PET-OMat-S+D3(BJ) (machine-learned potential) run on TeSe2 (C2), -1% uniaxial strain along [010] (remark: doubtful: it relaxed to a cell whose proportions differ from the given one's by over 8%; without LO-TO splitting) finished: highest optical phonon frequency at Γ = 181 cm^-1
PET-MAD-S 1.6 (machine-learned potential) run on Li7P (Fm-3m) (remark: without LO-TO splitting) finished: highest optical phonon frequency at Γ = 420 cm^-1